With r2SCAN+rVV10, we obtain for Ba8 Cu1 Pd3 (R-3m) a d_NN(Ba–Pd) of 3.14 Å and a d_NN(Ba–Cu) of 3.21 Å.
Calculations on RhAsTe (P213) with HSE06 yield a calculated bandgap of 1.02 eV.
Calculations on Mg5 S2 Se2 Te1 (R3m) with r²SCAN (remark: without LO-TO splitting) yield a highest phonon wavenumber at q = 0 (without LO–TO splitting) of 392 cm-1.
Calculations on n-type conduction in molybdenum trioxide (Cmcm) with HSE06 with spin–orbit coupling yield a Seebeck coefficient at 600 K and a carrier concentration of 1e+18 cm⁻³ of -536 μV/K, a Seebeck coefficient at 600 K and a carrier concentration of 1e+19 cm⁻³ of -339 μV/K, a Seebeck coefficient at 600 K and a carrier concentration of 1e+20 cm⁻³ of -154 μV/K and a Seebeck coefficient at 600 K and a carrier concentration of 1e+21 cm⁻³ of -36 μV/K.
With r²SCAN, we obtain for a randomly mixed alloy of Hf2.5Ti2.5Si4 (P4_12_12) an atomic volume of 16.5 Å^3/atom.
With r²SCAN, we obtain for Am2SnS5 (Pbam) a saturation magnetic polarisation J_s of 0.82 T and an electron spin polarisation at ε_F of 100 %.
With PBEsol, we obtain for S4 Sr1 Y2 (P2/m) a ΔH_f of -2.14 eV per atom.
Calculations on Rb2TlUCl8 (P2/m) with r2SCAN+U yield a U-projected spin moment magnitude from a calculation with spin-orbit coupling of 1.03 μ_B and a total spin magnetic moment with spin-orbit coupling of 0.93 μB per formula unit.
Calculations on F1 O2 Pb1 Sc1 (P4mm) with r²SCAN yield a mean Bader atomic volume of lead of 22.5 Å³, a mean Bader atomic volume of scandium of 8.5 Å³, a mean Bader atomic volume of oxygen of 14.3 Å³ and a mean Bader atomic volume of fluorine of 13.3 Å³.
With r²SCAN, we obtain for Sc1 Zn6 Zr2 (P6/mmm) an absolute value of the nuclear quadrupole coupling constant of zirconium of 48.5 MHz, a maximum zirconium nuclear quadrupole resonance (NQR) frequency of 14.5 MHz, an electric field gradient V_zz at Zn of 5.90 ×10²¹ V/m², an asymmetry parameter of the electric field gradient at Zn of 0.39, an absolute value of the nuclear quadrupole coupling constant of zinc of 17.4 MHz and a maximum zinc nuclear quadrupole resonance (NQR) frequency of 5.08 MHz.
With r2SCAN with spin–orbit coupling, we obtain for C9H12N2O3S (P-1) a SOC-induced valence-band spin splitting of 0.00 meV, a linear-in-k valence-band spin-splitting parameter of 0.00 eV Å, a spin-splitting energy ΔE (CB) of 0.00 meV and a conduction-band spin-splitting coefficient α of 0.00 eV Å.
With r2SCAN with HSE06 band edges, we obtain for interstitial O in HgCdO2 (R-3m) (in equilibrium with the phases into which the crystal would decompose) (remark: further charges may be stable) a defect formation energy of the 0 charge state for E_F at the valence band edge of 2.44 eV, a defect formation energy of the -1 charge state for E_F at the valence band edge of 4.10 eV and a defect formation energy of the -2 charge state for E_F at the valence band edge of 6.00 eV.
Calculations on the (110) surface of Pt4Pd5Zn4 (I4/m) (13.7 Å film) with PBEsol yield an E_surf of 1.99 J/m2.
Calculations on Co9 Hf1 Sc2 (R-3m) with r²SCAN yield a mean Bader atomic volume of scandium of 10.4 Å³, a mean Bader atomic volume of hafnium of 14.2 Å³ and a mean Bader atomic volume of cobalt of 13.6 Å³.
Calculations on Mo2 S6 W1 (P-6m2) with r2SCAN and r2SCAN+rVV10 yield a largest linear electro-optic coefficient of 0.09 pm/V, a largest product of the cubed refractive index and the Pockels coefficient of 4.40 pm/V and a maximum electro-optic figure of merit n³r/ε (ε along the field) of 0.33 pm/V.
With r²SCAN, we obtain for Co5 W1 (Amm2) an atomic volume of 11.5 Å^3/atom.
Calculations on Fe1 Mn3 Ni4 (I4/mmm) with PET-OMat-S (machine-learned potential) (remark: doubtful: it relaxed to a cell whose proportions differ from the given one's by over 8%) yield a transverse acoustic velocity v_T in polycrystalline form of 2.278 km s⁻¹ and an elastic Debye temperature θ_D of 332.7 K.
Calculations on Nb5 Ta7 (Immm) with r²SCAN yield a DOS at the Fermi level (SOC included) of 1.29 per eV per atom and an atomisation energy per atom including spin-orbit effects of 7.03 eV per atom.
With HSE06, we obtain for C14H18BrNO3S (P-1) a calculated bandgap of 5.03 eV.
With r²SCAN, we obtain for Ir8 Mg1 Y3 (R3m) a C_abs/V of a small sphere in water (400–700 nm) of 12 μm²/μm³ and a C_abs/V of a small sphere in water (700–1350 nm) of 3.0 μm²/μm³.
Calculations on Co4 Nb5 Pt1 Ru2 (Imm2) with PBEsol yield a D(E) averaged from about 0.4 eV below to about 0.4 eV above E_F of 0.981 states/eV per atom, a VRH shear modulus G of 45.59 GPa, an aggregate Young's modulus Y (VRH) of 128.7 GPa, a Poisson's ratio (Voigt–Reuss–Hill average) of 0.411, a v_L (polycrystal) of 5.307 km s⁻¹ and a transverse acoustic velocity v_T in polycrystalline form of 2.061 km s⁻¹.
Calculations on AmTi2O6 (C2/m) with r²SCAN yield an E_above_hull of 1 meV per atom, an E_coh of 6.44 eV per atom, a calculated density of 6.55 g cm⁻³ and a heat of formation with spin-orbit effects included of -3.290 eV per atom.
With r²SCAN, we obtain for Ca2 Lu1 O6 Ru1 (P2_1/c) (600 K) a median phonon mean free path for heat conduction of 18 nm, a median group speed of heat-conducting phonon modes of 3.2 km s⁻¹ and a median relaxation time τ of the heat carriers of 3.7 ps.
With r2SCAN+rVV10, we obtain for P4/mmm CoPt(101) on P21/c La2SiO5(010) a shortest interatomic distance across the interface of 1.95 Å and an interfacial dipole of 1.46 eV.